* tetragonal CoPrSi (space group P4/nmm, tetragonal): r²SCAN (remark: 4f moments left out) magnetic moment 0.00 μB/formula unit
* orthorhombic In10Nb3Zr (space group Amm2, orthorhombic): r²SCAN magnetic moment 0.00 μB/formula unit
* rhombohedral Bi2Po3 (space group R-3m, rhombohedral): rev-vdW-DF2 magnetic moment 0.00 μB/formula unit
* tetragonal AlCo2La2As (space group P4mm, tetragonal): PBEsol (remark: another spin order may be lower) magnetic moment 0.88 μB/formula unit
* Tl3Sc2PuS6 (space group C2/m): r²SCAN magnetic moment 0.00 μB/formula unit
* tetragonal Ni2Bi2La3O4 (space group I4/mmm, tetragonal): r2SCAN+rVV10 magnetic moment 0.00 μB/formula unit
* tetragonal Ni2PtCoN (space group P4/mmm, tetragonal): WC (remark: not the ground state) magnetic moment 0.00 μB/formula unit
* trigonal Mo2ZrO8 (space group P-3m1, trigonal): r2SCAN+U magnetic moment 0.00 μB/formula unit
* Ni(BF4)F (space group P-1): r2SCAN+U+rVV10 magnetic moment 0.00 μB/formula unit
* tetragonal Al2CTe (space group P41212, tetragonal): r²SCAN magnetic moment 0.00 μB/formula unit
* rhombohedral CuGaInO4 (space group R3m, rhombohedral): r2SCAN-L magnetic moment 1.01 μB/formula unit
* rhombohedral LaGeI (space group R-3m, rhombohedral): rev-vdW-DF2 magnetic moment 0.00 μB/formula unit